Calculated properties

1. rhombohedral boron suboxide (0001)/cubic indium antimonide (111)A junction: r2SCAN+rVV10 work per unit area to separate the interface into two free surfaces 2.51 J m-2, smallest cross-interface atomic separation 2.31 Å, interfacial dipole shift 0.295 eV
2. Pm-3m TiRu(100) on R3c Ag3AsS3(11-20): r2SCAN+rVV10 (remark: this method failed a lab check: work of separation) work per unit area to separate the interface into two free surfaces 3.14 J m-2
3. cubic thorium mononitride (100)/cubic strontium titanate (100) junction: r2SCAN+rVV10 (remark: this method failed a lab check: work of separation) work per unit area to separate the interface into two free surfaces 2.04 J m-2
4. Cmcm TiSi2(010) on Fd-3m Bi2Ir2O7(100): r2SCAN+rVV10 work per unit area to separate the interface into two free surfaces 2.76 J m-2, smallest cross-interface atomic separation 1.76 Å, junction contact potential -0.66 eV
5. cubic LaRh2(111)/rhombohedral gallium germanium telluride (0001) junction: r2SCAN+rVV10 (remark: this method failed a lab check: work of separation) work per unit area to separate the interface into two free surfaces 1.20 J m-2
6. Fm-3m TbN(100) on Pnma CaH2(100): r2SCAN+rVV10 work per unit area to separate the interface into two free surfaces 1.33 J m-2, smallest cross-interface atomic separation 2.22 Å, interfacial dipole shift -0.84 eV
7. P4bm Ba2TiSi2O8(100) on P3121 AlAsO4(0001): r2SCAN+rVV10 work per unit area to separate the interface into two free surfaces 1.81 J m-2, smallest cross-interface atomic separation 1.72 Å, interfacial dipole shift -1.87 eV
8. indium(101)/Ta-terminated 211 MAX-type Ta2AlC(0001) interface: r2SCAN+rVV10 reversible work per unit area to separate the interface into two free surfaces 3.13 J m-2, work of adhesion (capped at twice the metal surface energy) 1.03 J m-2, wetting angle θ 0 degrees, separation between the metal and substrate slabs 2.40 Å
9. cubic sodium bromide (100)/orthorhombic germanium selenide (100) junction: r2SCAN+rVV10 work per unit area to separate the interface into two free surfaces 0.249 J m-2, smallest cross-interface atomic separation 3.43 Å, interfacial dipole shift -0.0393 eV
10. Pm-3m TmAu(110) on R3m BaTiO3(11-20): r2SCAN+rVV10 (remark: this method failed a lab check: work of separation) work per unit area to separate the interface into two free surfaces 1.80 J m-2
11. gold(001)/β-YF3-type yttrium fluoride (010) interface: r2SCAN+rVV10 (remark: this method failed a lab check: a work of adhesion's change between two substrates) reversible work per unit area to separate the interface into two free surfaces 0.38 J m-2, work of adhesion (capped at twice the metal surface energy) 0.38 J m-2, wetting angle θ 137 degrees
12. C2/m Zn2V2O7(021) on P-3m1 ZrS2(0001): r2SCAN+rVV10 work per unit area to separate the interface into two free surfaces 0.248 J m-2, smallest cross-interface atomic separation 2.18 Å, interfacial dipole shift 0.00417 eV
13. gold(001)/Fe2P-type palladium silicide (11−21) interface: r2SCAN+rVV10 reversible work per unit area to separate the interface into two free surfaces 2.61 J m-2, work of adhesion (capped at twice the metal surface energy) 2.61 J m-2, wetting angle θ 29 degrees, separation between the metal and substrate slabs 1.83 Å
14. hexagonal ruthenium(0001)/cubic bismuth iridate (111) junction: r2SCAN+rVV10 work per unit area to separate the interface into two free surfaces 3.19 J m-2, smallest cross-interface atomic separation 2.05 Å, junction contact potential 1.17 eV
15. hexagonal thulium(0001)/trigonal lithium hexafluorozirconate (10-11) junction, lattice match 2: r2SCAN+rVV10 (remark: this method failed a lab check: work of separation) work per unit area to separate the interface into two free surfaces 1.10 J m-2
16. hexagonal tungsten mononitride (0001)/hexagonal cobalt(0001) junction: r2SCAN+rVV10 work per unit area to separate the interface into two free surfaces 5.78 J m-2, smallest cross-interface atomic separation 2.41 Å, junction contact potential 0.20 eV